{"compound": "silver nickel fluoride Ag4Ni2F9", "space_group": "#15", "method": "r2SCAN+U", "4d-projected local density of states at the Fermi level per eV per silver atom": 1.20, "3d-projected local density of states at the Fermi level per eV per nickel atom": 0.071, "2p-projected local density of states at the Fermi level per eV per fluorine atom": 0.23}
{"compound": "cubic antiperovskite Ca3PN", "method": "r2SCAN+SOC", "intrinsic carrier concentration n_i at T = 600 K [cm^-3]": 7.9e+14, "intrinsic carrier concentration n_i at T = 900 K [cm^-3]": 6.2e+16}
{"compound": "rhombohedral samarium oxyfluoride", "system": "missing Sm atom", "method": "r2SCAN with HSE06 band edges", "remark": "4f levels left out", "double donor level (2+/1+) above E_v [eV]": 1.02, "double donor level (2+/1+) below E_c [eV]": 5.22, "donor level (1+/0) above E_v [eV]": 1.66, "donor level (1+/0) below E_c [eV]": 4.58, "triple acceptor level (2-/3-) above E_v [eV]": 1.95, "triple acceptor level (2-/3-) below E_c [eV]": 4.29}
{"compound": "yttrium platinum fluoride YPtF7", "space_group": "#14", "method": "r2SCAN meta-GGA", "effective mass of electrons [m_e]": 6.50}
{"compound": "CsCl-type TiRh(1 0 0) surface", "system": "top layer a half-occupied layer of Ti, then Rh", "method": "r2SCAN meta-GGA", "WF [eV]": 3.37}
{"compound": "La12In3Al intermetallic", "space_group": "#123", "method": "r2SCAN meta-GGA", "density [g cm⁻³]": 6.55}
{"compound": "Ta5Ru6In intermetallic", "space_group": "#10", "method": "r2SCAN meta-GGA", "mean Bader charge on tantalum atoms [e]": 1.26, "mean Bader charge on ruthenium atoms [e]": -1.11, "mean Bader charge on indium atoms [e]": 0.38}
{"compound": "zinc sulphide (ZnS)", "space_group": "#186", "system": "at a temperature of 300 K", "method": "r2SCAN meta-GGA", "cubic anharmonic force as a percentage of the harmonic force at classical thermal displacements": 20, "percent 4-phonon contribution to τ⁻¹ of heat-carrying phonons": 18, "tunnelling contribution as a percentage of thermal conductivity": 2}
{"compound": "C20H26N4NiO8", "space_group": "#2", "method": "r2SCAN+rVV10", "mean Bader basin volume V_Bader of N [Å³]": 11.1, "mean Bader basin volume V_Bader of H [Å³]": 5.6, "mean Bader basin volume V_Bader of Ni [Å³]": 11.7, "mean Bader basin volume V_Bader of C [Å³]": 9.0, "mean Bader basin volume V_Bader of O [Å³]": 16.0}
{"compound": "scandium nickel silicide ScNiSi", "space_group": "#62", "method": "linear response in r2SCAN", "λ": 0.36}
{"compound": "LaPtAuGa2 intermetallic", "space_group": "#129", "method": "r2SCAN meta-GGA", "electrical resistivity along the a axis at 300 K [μΩ·cm]": 32, "resistivity parallel to c at 300 K [μΩ·cm]": 110}
{"compound": "Ni2RuPd intermetallic", "space_group": "#123", "method": "r2SCAN meta-GGA", "(ρλ)_max (worst transport axis) [×10⁻¹⁶ Ω m²]": 11.2}
{"compound": "Sr2FeCrAsO3", "space_group": "P4/nmm", "system": "at 600 K", "method": "r2SCAN meta-GGA", "median v_g of heat-carrying phonons along the κ_max direction [km s⁻¹]": 2.1, "median lifetime of heat-carrying phonons along the direction of highest thermal conductivity [ps]": 4.9}
{"compound": "CaAs2O6", "space_group": "#162", "method": "r2SCAN meta-GGA", "formation energy from the elements [eV per atom]": -1.94}
{"compound": "barium hafnium selenide BaHfSe3", "space_group": "#62", "system": "(0 0 1) surface", "method": "r2SCAN+rVV10", "E_surf [J/m^2]": 0.66}
{"compound": "amorphous 70.1HfO2·16.2Sc2O3·13.6La2O3", "method": "r2SCAN+rVV10", "remark": "a learned potential made the glass", "isochoric specific heat capacity from harmonic phonons at 100 K [J/g·K]": 0.139, "isochoric specific heat capacity from harmonic phonons at 150 K [J/g·K]": 0.207, "isochoric specific heat capacity from harmonic phonons at 200 K [J/g·K]": 0.260, "isochoric specific heat capacity from harmonic phonons at 250 K [J/g·K]": 0.298, "isochoric specific heat capacity from harmonic phonons at 300 K [J/g·K]": 0.325, "isochoric specific heat capacity from harmonic phonons at 400 K [J/g·K]": 0.359}
{"compound": "BiN2F5", "space_group": "Immm", "method": "r2SCAN+rVV10", "vibrational free energy at 50 K [meV per atom]": 57, "vibrational free energy at 100 K [meV per atom]": 51, "vibrational free energy at 200 K [meV per atom]": 30, "vibrational free energy at 298 K [meV per atom]": 0.0, "vibrational free energy at 600 K [meV per atom]": -132, "vibrational free energy at 1000 K [meV per atom]": -363}
{"compound": "bismuth gallium chromium oxide BiGaCrO6", "space_group": "#102", "method": "r2SCAN meta-GGA", "1D u_rms(Bi) at 298 K [Å]": 0.059, "1D u_rms(Ga) at 298 K [Å]": 0.065, "1D u_rms(Cr) at 298 K [Å]": 0.059, "1D u_rms(O) at 298 K [Å]": 0.076}
{"compound": "Cs2CuBi intermetallic", "space_group": "#63", "method": "r2SCAN meta-GGA", "net spin moment [μB/atom]": 0.00}
{"compound": "Fm-3m Pb(100) on Fm-3m SrSe(100)", "method": "r2SCAN+rVV10", "remark": "this method failed a lab check: work of separation", "work of separation W_sep [J/m^2]": 0.456}
{"compound": "zirconium copper silicide Zr2CuSi4", "space_group": "#63", "method": "r2SCAN meta-GGA", "C11 [GPa]": 252, "C12 [GPa]": 85.3, "C13 [GPa]": 88.5, "C22 [GPa]": 189, "C23 [GPa]": 84.2, "C33 [GPa]": 267}
{"compound": "BaCuSeF", "space_group": "P4/nmm", "method": "r2SCAN meta-GGA", "hole effective mass (harmonic mean over directions) [m_e]": 0.814}
{"compound": "alpha-lead monoxide", "system": "N incorporated on the O sublattice, under the most favorable growth conditions for the defect", "method": "r2SCAN+rVV10 with HSE06 band edges", "remark": "further charges may be stable", "formation energy at the VBM for charge state -1 [eV]": 3.55}
{"compound": "aluminum vanadium oxide AlVO3", "space_group": "#11", "method": "r2SCAN+U", "square root of the a-axis mean-square displacement of O at 298 K [Å]": 0.069, "root mean square displacement (RMSD) of O along the crystallographic b axis at 298 K [Å]": 0.068, "rms thermal displacement of O atoms parallel to c at 298 K [Å]": 0.072}
{"compound": "Mo2Cu3Ni intermetallic", "space_group": "#187", "method": "r2SCAN meta-GGA", "lowest optical phonon frequency at Γ (imaginary shown as negative) [cm^-1]": 58.11}
{"compound": "Ca2(O2)F2", "space_group": "#12", "method": "HSE06 hybrid DFT", "calculated electronic band gap [eV]": 5.84}
{"compound": "Cs3(O2)2", "space_group": "#43", "method": "r2SCAN+rVV10", "calculated minimum vertical gap between the valence and conduction bands [eV]": 0.13}
{"compound": "Hf6TiIn intermetallic", "space_group": "#123", "method": "r2SCAN meta-GGA", "Ti-site V_zz [×10²¹ V/m²]": -3.34, "titanium electric field gradient (EFG) asymmetry parameter": 0.00, "magnitude of e²qQ/h at the Ti site [MHz]": 20.0, "highest Ti NQR frequency [MHz]": 4.28, "In-site V_zz [×10²¹ V/m²]": 4.56, "indium electric field gradient (EFG) asymmetry parameter": 0.00}
{"compound": "copper plutonium fluoride CuPuF6", "space_group": "#2", "method": "r2SCAN+U", "mean Bader basin volume V_Bader of Cu [Å³]": 8.8, "mean Bader basin volume V_Bader of Pu [Å³]": 16.5, "mean Bader basin volume V_Bader of F [Å³]": 15.5}
{"compound": "spinel Y2ZnSe4", "system": "hole transport", "method": "HSE06+SOC", "Seebeck coefficient at 900 K and a carrier concentration of 1e+18 cm⁻³ [uV/K]": 565, "Seebeck coefficient at 900 K and a carrier concentration of 1e+19 cm⁻³ [uV/K]": 445, "Seebeck coefficient at 900 K and a carrier concentration of 1e+20 cm⁻³ [uV/K]": 253, "Seebeck coefficient at 900 K and a carrier concentration of 1e+21 cm⁻³ [uV/K]": 98}
{"compound": "AgScZrTiTe6(0 0 1) surface", "space_group": "#1", "method": "the study of adsorption in HSE06+D4 (starting from r2SCAN's structures)", "ΔE_ads of H (HSE06-D4) [eV]": 0.97, "HSE06-D4 adsorption energy of CO [eV]": -0.56, "HSE06-D4 adsorption energy of H relative to that of CO [eV]": 1.54}
{"compound": "Cu3Ga3Te4Se2", "space_group": "#5", "system": "Ta incorporated on the Cu sublattice", "method": "the study of a defect (r2SCAN+rVV10, against HSE06's band edges)", "defect formation energy (DFE) with E_F at the center of the band gap, under defect-favoring growth conditions [eV]": 3.56}